Calculated properties

Formula	Theory	Remark	Result
Re3Ni/a-HfO2	DFT (r2SCAN)	a learned potential made the glass	vacuum WF of the gate electrode with the dielectric removed 4.514 eV; W_sep (unrelaxed) 2.367 J/m2
largely disordered HfOs/a-Al2O3	DFT (r2SCAN)	a learned potential made the glass	vacuum WF of the gate electrode with the dielectric removed 3.629 eV; W_sep (unrelaxed) 4.733 J/m2
Zn3Mo/a-Al2O3	DFT (r2SCAN)	a learned potential made the glass	vacuum WF of the gate electrode with the dielectric removed 4.13 eV; W_sep (unrelaxed) 0.910 J/m2
Ga3Al on amorphous Al2O3	DFT (r2SCAN)	a learned potential made the glass	vacuum WF of the gate electrode with the dielectric removed 4.20 eV; W_sep (unrelaxed) 1.20 J/m2
largely disordered Ta3Ba/a-ZrO2, with 7 interfacial O atoms per nm²	DFT (r2SCAN)	a learned potential made the glass	vacuum WF of the gate electrode with the dielectric removed 2.717 eV
Be3Pt/a-ZrO2	DFT (r2SCAN)	a learned potential made the glass	vacuum WF of the gate electrode with the dielectric removed 4.04 eV; W_sep (unrelaxed) 3.41 J/m2
crystalline MoTiN2/a-HfO2, with 2 interfacial O atoms per nm²	DFT (r2SCAN)	a learned potential made the glass	vacuum WF of the gate electrode with the dielectric removed 4.850 eV; W_sep (unrelaxed) 3.823 J/m2